Q: What does DFT (LDA) give for Pb4SSe2Te (space group Pmmm)?
A: The unit cell volume is 220.9 Å³, the number of atoms in the cell is 8 and the volume per atom is 27.61 Å³.

Q: What does DFT-r2SCAN give for Al2Co2FeNi (space group #164)?
A: The volume of the unit cell (6 atoms) is 69.66 Å³ and the volume per atom is 11.61 Å³.

Task: estimate the PET-MAD-S 1.6 (machine-learned potential) result for Mo2NbRhTa2 (space group #139).
Answer: conventional cell volume (Z = 4) 395.1 Å³

Task: estimate the DFT (LDA) result for C2Mg (space group #136).
Answer: volume of the unit cell (Z = 2) 73.04 Å³

Task: estimate the r2SCAN+D3(BJ)-ATM result for K2AgAuTe2 (space group P-6m2).
Answer: cell volume V 184.0 Å³, number of atoms in the cell 6 and volume per atom 30.67 Å³

Q: What does DFT-r2SCAN give for AlH4Rb (space group #216)?
A: The cell volume is 536.2 Å³ and the number of formula units Z is 4.

Q: What does DFT-PBE give for cubic Na3SbSe4?
A: The unit-cell volume (16 atoms) is 433.1 Å³.

Q: What does OFR2 give for Cu3Ge (space group I4/mmm)?
A: The unit cell volume is 97.71 Å³, the number of atoms in the cell is 8 and the volume per atom is 12.21 Å³.

Q: What does rVV10 give for Si4H11NO2Te (space group Pmn21)?
A: The unit cell volume is 528.1 Å³ and the number of formula units Z is 2.

Q: What does DFT-r2SCAN give for BCoTi (space group #189)?
A: The cell volume V is 90.99 Å³ and the number of atoms in the cell is 9.

Q: What does PET-OMat-S (machine-learned potential) give for LiNiVO4 (space group Cmcm)?
A: The unit cell volume (28 atoms) is 305.6 Å³ and the volume per atom is 10.92 Å³.

Task: estimate the DFT-HSE06 result for AlCNSi (space group #156).
Answer: unit cell volume (4 atoms) 41.33 Å³ and volume per atom 10.33 Å³

Task: estimate the DFT-PBEsol result for HfSiO4 (space group I41/amd).
Answer: cell volume V (Z = 4) 258.4 Å³

Task: estimate the GFN1-xTB (tight binding) result for Ag2IBr (space group Imma).
Answer: unit cell volume 864.5 Å³ and number of formula units Z 8

Q: What does DFT-r2SCAN give for Ir2FeAl (space group P4/mmm)?
A: The cell volume V (Z = 1) is 54.04 Å³.

Q: What does vdW-DF3-opt2 give for AsBr4SZr4 (space group #164)?
A: The volume of the conventional unit cell is 235.4 Å³ and the number of formula units Z is 1.

Q: What does r2SCAN+rVV10 give for PtS2Se2Ti (space group #164)?
A: The unit-cell volume (6 atoms) is 125.0 Å³ and the volume per atom is 20.83 Å³.

Q: What does DFT-PBEsol give for Y3Lu5O4 (space group C2)?
A: The unit cell volume (Z = 2) is 440.7 Å³ and the volume per atom is 18.36 Å³.

Q: What does DFT-PBEsol give for Hf4NiSn (space group P4/mcc)?
A: The unit cell volume (Z = 2) is 235.9 Å³ and the volume per atom is 19.66 Å³.

Task: estimate the DFT-PBE result for In3N8Sc4Y (space group #6).
Answer: volume of the unit cell 201.1 Å³ and number of atoms in the cell 16

Task: estimate the DFT-r2SCAN result for AlAu2CuTe4 (space group #1).
Answer: volume of the unit cell 457.5 Å³ and number of atoms in the cell 16

Q: What does DFT-HSE06 give for LiAlGeO4 (space group Imma)?
A: The unit-cell volume is 259.8 Å³, the number of atoms in the cell is 28 and the volume per atom is 9.280 Å³.

Task: estimate the DFT-r2SCAN result for Sc3SiTe2 (space group #12).
Answer: volume of the conventional unit cell 575.0 Å³, number of atoms in the cell 24 and volume per atom 23.96 Å³

Task: estimate the DFT-PBE result for Ca2N3 (space group #166).
Answer: cell volume V (hexagonal axes) 241.9 Å³, number of formula units Z 3 and volume per atom 16.13 Å³

Q: What does DFT-PBEsol give for La2CuC (space group Immm)?
A: The cell volume is 193.9 Å³ and the number of formula units Z is 2.

Task: estimate the DFT-r2SCAN result for C3N4Ti8 (space group #166).
Answer: unit cell volume (hexagonal axes) 466.2 Å³ and number of formula units Z 3

Q: What does HSE12s give for AgAu2In2Sn (space group #115)?
A: The unit cell volume (Z = 1) is 140.2 Å³.

Q: What does DFT-r2SCAN give for BiMgO3 (space group #148)?
A: The cell volume (hexagonal axes) is 404.1 Å³ and the number of formula units Z is 6.

Task: estimate the DFT (LDA) result for Co7Mn (space group #187) (remark: doubtful).
Answer: unit cell volume (8 atoms) 78.94 Å³ and volume per atom 9.868 Å³

Task: estimate the DFT-r2SCAN result for CdF6Si (space group #148).
Answer: conventional cell volume (hexagonal axes) 293.6 Å³ and number of atoms in the cell 24

Q: What does PET-MAD-S 1.6 (machine-learned potential) give for HfRe8Zr3 (space group #156)?
A: The unit-cell volume is 208.5 Å³ and the number of formula units Z is 1.

Task: estimate the DFT-r2SCAN result for As2BaMn2 (space group #139).
Answer: unit cell volume 233.7 Å³, number of formula units Z 2 and volume per atom 23.37 Å³